Calculated properties

With r2SCAN+SOC, we obtain for NiPt2Au [R-3m] an Au orbital moment for magnetization along the c axis of 0.009 Bohr magnetons.
With r2SCAN meta-GGA, we obtain for HfTiFe4 [F-43m] a partial DOS of Hf 5d states at EF per eV and Hf atom of 0.52, a partial DOS of Ti 3d states at EF per eV and Ti atom of 0.63 and a partial DOS of Fe 3d states at EF per eV and Fe atom of 0.41.
With OFR2, we obtain for SrAg2Pb2 [P4/nmm] a calculated electronic band gap of 0.00 eV.
With r2SCAN meta-GGA, we obtain for SrRhSn5 [P4/mmm] a spectral extent of optical hyperbolicity of 0.00 eV and a ⟨ε2^inter⟩ (800–2500 nm) of 54.
Calculations on rutile MgF2 [P42/mnm] ((110) biaxial strain, ε∥ = +3%, ε⊥ = 0) with GW (G₀W₀@PBEsol) yield a calculated minimum direct band gap of 10.98 eV. Experiment gives unstrained MgF2 (P42/mnm) an optical gap of 11.8 eV (single crystal, approximate one-photon absorption edge).
With r2SCAN meta-GGA, we obtain for BaMo3As3 [P63/m] a lightness in the CIE L*a*b* color space of 73, a redness (a*) of -2, a colour coordinate b* of -2 and a CIELAB chroma C* of 3.
With r2SCAN+rVV10, we obtain for Rh3Cu2Sb [P-62m] a density of 11.09 g/cm³, a decomposition energy (negative if stable) of 108 meV per atom, a cohesive energy of 4.87 eV per atom and a N(EF) of 0.54 per eV per atom.
With r2SCAN+rVV10, we obtain for C4H14Ga2N2Se5 [C2/c] an effective electron mass in the c direction of 0.23 m_0 and an electron effective mass perpendicular to the bc plane of 38 m_0.
With r2SCAN meta-GGA, we obtain for Sr5Pd2In [I4/mcm] a partial DOS of Sr 4d states at EF per eV and Sr atom of 0.27, a partial DOS of Pd 4d states at EF per eV and Pd atom of 0.045, a partial DOS of In 5s states at EF per eV and In atom of 0.033 and a partial DOS of In 5p states at EF per eV and In atom of 0.36.
Calculations on NaYCoCl6 [P-31c] with r2SCAN+U+rVV10 yield an energy above hull (E_hull) of 14 meV per atom and a density of 2.89 g/cm³.
Calculations on MgAg2TeSe4 [P2/m] with r2SCAN meta-GGA yield an electronic DOS in a window of about ±0.4 eV centered on the Fermi energy of 0.262 states/eV per atom and a ΔE relative to the Imma ordered structure (46% unlike pairs) of 0.146 meV per atom.
With r2SCAN meta-GGA, we obtain for Zr3Ru2RhGa3 [P-62m] a ρ × λ (worst axis) of 20.8 ×10⁻¹⁶ Ω m².
With r2SCAN+rVV10, we obtain for TlCeI4 [C2/m] an energy above hull (E_hull) of 69 meV per atom, a cohesive energy of 3.39 eV per atom and a density of 5.20 g/cm³.
Calculations on LaRhSb [Pnma] with r2SCAN meta-GGA yield a calculated electronic band gap of 0.00 eV. As measured, it has a band gap of 0 eV (a metal, no gap).
With r2SCAN+rVV10, we obtain for Cs6MgCl8 [Fm-3m] a cell volume per atom of 40.9 Å³ per atom.
Calculations on Pd13S2 [P-1] with PBEsol+DMFT at 600 K with a fixed double counting yield a minimum of the magnetic-ion character at the VBM and at the CBM (DMFT, 0 if gapless or if the gap is set by a wide band) of 0.00 %.